| crystal | symmetry | theory | result |
|---|---|---|---|
| WNi3 | Pm-3n | r2SCAN+rVV10 | volume of the unit cell 93.33 Å³; number of formula units Z 2 |
| trigonal H2CoO2 | P-3m1, No. 164 | r2SCAN+rVV10 | cell volume V 38.04 Å³; number of formula units Z 1; volume per atom 7.608 Å³ |
| orthorhombic Be2Cd3STe4 | Imm2, No. 44 | r²SCAN | volume of the unit cell (20 atoms) 549.7 Å³ |
| Sc5ZrN4 | C2/m | r²SCAN | unit-cell volume 281.8 Å³; number of formula units Z 2; volume per atom 14.09 Å³ |
| trigonal PbSiGe2 | P3m1, No. 156 | MACE-MPA-0 (machine-learned potential) | cell volume V (Z = 2) 213.1 Å³; volume per atom 26.63 Å³ |
| orthorhombic Y2NiGaSi5 | Amm2, No. 38 | r²SCAN | cell volume (18 atoms) 323.5 Å³ |
| rhombohedral In7NAs6 | R3, No. 146 | PET-OMat-S (machine-learned potential) | unit cell volume (hexagonal axes, Z = 3) 1141 Å³ |
| HfTe2Se | Pm | HSE06+D3(BJ) | unit-cell volume 205.7 Å³; number of atoms in the cell 8 |
| cubic Ni3Al (trinickel aluminide) | Fm-3m, No. 225 | EAM (force field) | volume of the unit cell (Z = 4) 197.0 Å³ |
| delafossite silver indium oxide | R-3m, No. 166 | DFT-LDA | volume of the unit cell (hexagonal axes, 12 atoms) 172.2 Å³ |
| triclinic SrAg2SiTe3Se | P1, No. 1 | GGA-PBEsol | unit cell volume (8 atoms) 223.4 Å³ |
| alpha-GeSe | Pnma | r2SCANh | cell volume V 197.6 Å³; number of formula units Z 4 |
| hexagonal Rb2Zn2AsP | P-6m2, No. 187 | r2SCAN+rVV10 | unit-cell volume 160.3 Å³; number of formula units Z 1 |
| cubic Kr (krypton) | Im-3m, No. 229 | rVV10 | unit cell volume (2 atoms) 86.69 Å³ |
| orthorhombic V5Re6Si | Cmmm, No. 65 | GGA-PBEsol | cell volume 324.7 Å³; number of formula units Z 2 |
| tetragonal Hf2CoIn | P4/mmm, No. 123 | r²SCAN | unit-cell volume 74.84 Å³; number of formula units Z 1; volume per atom 18.71 Å³ |